Rh₃Sn (P6₃/mmc) by r²SCAN+SOC => unit cell volume (Z = 2) 120.9 Å³, volume per atom 15.12 Å³
Pd₅Ni₂Si₂Ge₂ (P3m1) by DFT-LDA => unit cell volume 155.7 Å³, number of formula units Z 1
ZrTa₃Si₃Ge (Pm) by SG4 => unit cell volume (Z = 1) 126.4 Å³, volume per atom 15.79 Å³
CsLuS₂ (R3̄m) by GGA-PBEsol => unit cell volume (hexagonal axes, Z = 3) 321.5 Å³, volume per atom 26.79 Å³
Os₇B₃ (P6₃mc) by r²SCAN => unit cell volume 234.4 Å³, number of formula units Z 2
Sr₂TiSnO₆ (Fm3̄m) by r²SCAN => unit cell volume 505.9 Å³, number of formula units Z 4, volume per atom 12.65 Å³
HgCd₄F₁₀ (R3̄m) by r²SCAN => unit cell volume (hexagonal axes) 597.6 Å³, number of atoms in the cell 45, volume per atom 13.28 Å³
CdZn7Se8 (F-43m) by r²SCAN+rVV10 => unit cell volume 1483 Å³, number of formula units Z 4
alpha-PbO2-type tin dioxide (Pbcn) by GGA-PBEsol (remark: doubtful) => unit cell volume (12 atoms) 142.5 Å³, volume per atom 11.87 Å³
In₃AsSe₃ (Amm2) by r²SCAN => unit cell volume (14 atoms) 420.0 Å³, volume per atom 30.00 Å³
CoPt₂S₄ (Fd3̄m) by r²SCAN => unit cell volume (Z = 8) 949.8 Å³
Rh₂₁B₆Sn₂ (Fm3̄m) by r²SCAN => unit cell volume (Z = 4) 1466 Å³
InGaPBi (P3m1) by RPBE => unit cell volume (4 atoms) 123.2 Å³
NbCo₃Si₄ (R3) by GGA-PBEsol => unit cell volume (hexagonal axes, 24 atoms) 290.7 Å³
AgAlSiTe₄ (I4̄) by r²SCAN+D4 => unit cell volume 427.3 Å³, number of formula units Z 2
NiMn (R-3m) by MACE-MPA-0 (machine-learned potential) => unit cell volume (hexagonal axes) 68.50 Å³, number of formula units Z 3, volume per atom 11.42 Å³